DFT results

Crystal, Space group, Case, Method, Remark, Result, lab value
Sr2ScSbO6, P21/c, Sb vacancy, r2SCAN with HSE06 band edges, further charges may be stable, zero-phonon line (ZPL) for electron capture at q = -1 3.31 eV; structural relaxation energy after a defect of charge -1 captures an electron 2.99 eV, -
SrRhZn11, C2/m, -, r²SCAN, -, distance between the nearest rhodium and zinc atoms 2.53 Å; shortest Zn–Zn distance 2.53 Å; distance between the nearest strontium and zinc atoms 3.21 Å, -
Y2RhSi2, C2/m, "(001) surface, ending in Y over Si", r²SCAN, -, scalar surface stress ½ Tr f (positive if tensile) 1.3 N/m, -
(3 1 0) β-B2O3 surface, -, -, r2SCAN+rVV10, -, surface energy σ 1.08 J/m2, B2O3 (phase not stated): mean surface energy 0.096 J/m² (solid)
MgIrCuGa, F-43m, -, LDA (VWN), -, electronic density of states near the Fermi level (within about 0.2 eV) 0.376 states/eV per atom; average Fermi velocity 7.796 10⁵ m/s, -
LiMn2O4, C2/m, "(110) surface, ending in half a plane of Mn over Li", r2SCAN+U, -, surface energy σ 1.07 J/m2, -
VCo3Al2, P4/mmm, -, r²SCAN, -, volume per atom 11.6 Å^3/atom, -
CeCd(AsO4)2, I-4m2, -, r²SCAN, -, hole effective mass m_h* in the (001) plane 3.6 mₑ; hole mass parallel to the c-axis 4.1 mₑ, -
Zr3GeO8, I-42m, -, r2SCAN shifted to the HSE06 gap, -, static index of refraction (electronic only) 2.09; high-frequency dielectric constant ε_∞ 4.36; optical constant n at 589 nm 2.13; long-wavelength refractive-index anisotropy 0.068; birefringence at 589 nm 0.073; Abbe number (ν_d) 43, -
Hf2ZrO, Cc, -, r²SCAN, -, C44 94.0 GPa; C55 91.6 GPa; C66 63.8 GPa; C15 11.8 GPa; C25 -13.2 GPa; C35 0.5 GPa, -
Ga2ZnGeN4, I-42m, "antimony at the germanium position, in equilibrium with the host's decomposition products", r2SCAN with HSE06 band edges, -, defect formation energy with E_F halfway between the VBM and CBM 1.98 eV, -
Zn5PdCa6, Cmmm, -, r²SCAN, -, spectral width of the hyperbolic regime 0.00 eV; mean imaginary part of the interband dielectric function from 800 to 2500 nm 12, -
AuZrF6, P-1, -, r2SCAN+rVV10, -, C44 23.7 GPa; C55 17.8 GPa; C66 20.0 GPa; C14 9.8 GPa; C15 11.2 GPa; C16 5.4 GPa, -
Sr4N2Se, Cmcm, at a temperature of 300 K, r²SCAN, -, 3rd-order/2nd-order force ratio in percent for thermal displacements with classical statistics 18; percent of heat-carrying phonon scattering due to four-phonon processes 23; off-diagonal contribution to lattice thermal conductivity in percent 24, -
Ni3Co3Ge2Si4, Pm, -, BEEF-vdW, "doubtful: the average over energy may be far from the value at the Fermi level itself, and can even change the other way", electronic density of states near the Fermi level (within about 0.4 eV) 0.563 states/eV per atom, -
tetragonal Ag4SiO4(101)/cubic C(111) interface, -, -, r2SCAN+rVV10, -, minimum interfacial distance 1.39 Å, -
ZnAg4Sr5, P4/mmm, -, r²SCAN, "metallic, and in good metals electrons carry most of the heat", Pugh ratio (K/G) 2.00; longitudinal sound velocity 3.13 km/s; shear sound velocity 1.72 km/s; mean sound speed 1.91 km/s; T_D 184 K; lower limit of lattice thermal conductivity 0.38 W/m-K, -
CsRbK2CuAs2, R3m, -, GGA-PBEsol, -, volume per atom 37.8 Å^3/atom, -
NiBaF6, R-3m, -, r2SCAN+U, -, distance between the nearest nickel and fluorine atoms 1.77 Å; distance between the nearest barium and fluorine atoms 2.91 Å, -
PuBi6O12, R-3, -, r2SCAN shifted to the HSE06 gap+SOC, -, optical absorption edge at 1 μm⁻¹ (direct transitions only) 3.95 eV; computed optical absorption onset relative to E_g 0.98 eV; optical absorption edge at 10 μm⁻¹ (direct transitions only) 4.37 eV; direct absorption coefficient at 589 nm 0.00 per μm; ideal PCE at 0.5 μm absorber thickness (direct transitions only) 1.4 %, -
BaCuTeF, P4/nmm, -, "derived from HSE06, and from the study of doping limits (r2SCAN, against HSE06's band edges)", -, doping-limit window width 1.29 eV, -
WSeS, P-6m2, "neutral S vacancy, S-rich", r2SCAN+rVV10, -, formation energy before geometry optimization 3.75 eV; total moment difference (final − initial) 0.0 μ_B, -
Mn2NiO4, P1, -, r2SCAN+U shifted to the HSE06 gap, -, "n (λ = 589 nm, E at 32° to b) 2.64; index of refraction at 14° to the a-axis for a wavelength of 589 nm 2.69; refractive index at 21° from [001] at a wavelength of 589 nm 2.77", -
Ag2GeTe2Se, Cmc21, -, r2SCAN+SOC, "The undoped crystal's own electrons and holes change the coefficient by 10 μV/K or more up to 10¹⁸ per cm³ at 300 K, up to 10¹⁹ at 600 K and up to 10²⁰ at 900 K, and the second set's often at heavier doping and lower temperature too. Those values, of which some even have their sign reversed, hang on the gap, and on giving electrons and holes the same relaxation time. r2SCAN usually makes a gap too narrow. HSE06 gives these bands a gap of 0.53 eV", "σ_c/τ (undoped, 300 K) 0.12 ×10¹⁸ per Ω m s; σ_c/τ (undoped, 600 K) 1.1 ×10¹⁸ per Ω m s; σ_c/τ (undoped, 900 K) 2.7 ×10¹⁸ per Ω m s", -